Au2Pr2Sn in #127; PBEsol; enthalpy of formation: -0.8 eV atom⁻¹
IrPTe in #61; r²SCAN; r2SCAN electronic dielectric constant: 15.35
TaNi3Ga2 in P-3m1; r²SCAN; total magnetic moment per atom: 0.0 Bohr magnetons per atom
HfSiO4 in I41/amd; PBE; orientationally averaged effective hole mass (harmonic average): 2.426 mₑ